Simulation summary

Formula, Space group, Functional, Remark, Result
KNiPO4, Pna21, r2SCAN+U, without LO-TO splitting, top zone-centre optical mode 1135 cm-1
P63/mmc Na3Sb(0001) on P63/mmc MoS2(0001), -, r2SCAN+rVV10, -, work of separation (WoS) 0.405 J/m^2; shortest interfacial contact distance 2.97 Å; interface dipole barrier -1.44 eV